First-principles data

monoclinic ordered Sc0.25In0.25Al0.5N in C2/m by r²SCAN => cell volume V (16 atoms) 162.2 Å³, volume per atom 10.14 Å³
rhombohedral ordered CdS0.2Se0.8 in R3m by Stillinger-Weber (force field) => cell volume V (hexagonal axes, 30 atoms) 812.8 Å³
monoclinic Li2Al2SiS6 in Cc by r²SCAN => cell volume V (Z = 4) 908.3 Å³, volume per atom 20.64 Å³
monoclinic C5Si11 in Pm by r²SCAN => cell volume V (16 atoms) 228.1 Å³, volume per atom 14.26 Å³
Ba2CuPuO6 in I4/m by r²SCAN => cell volume V (Z = 2) 290.2 Å³, volume per atom 14.51 Å³
hexagonal ordered ScSe0.5S0.5 in P6_3/mmc by SevenNet-l3i5 (machine-learned potential) => cell volume V (8 atoms) 153.7 Å³
orthorhombic Na2CuAs in Cmcm by r2SCAN+rVV10 => cell volume V (16 atoms) 325.8 Å³
tetragonal PtAgRu6 in P4/mmm by GGA-PBEsol => cell volume V (Z = 1) 111.1 Å³, volume per atom 13.89 Å³
monoclinic Cu2ZnI6 in P2 by r2SCAN+rVV10 => cell volume V (Z = 1) 355.1 Å³, volume per atom 39.46 Å³
Li7Ag2 in P-31m by MACE-MPA-0 (machine-learned potential) => cell volume V (Z = 1) 159.8 Å³
monoclinic NaAsS2 in P2_1/c by r2SCAN+rVV10 => cell volume V 350.1 Å³, number of formula units Z 4, volume per atom 21.88 Å³
orthorhombic Ba2GaN in Cmcm by r²SCAN => cell volume V (Z = 4) 455.2 Å³, volume per atom 28.45 Å³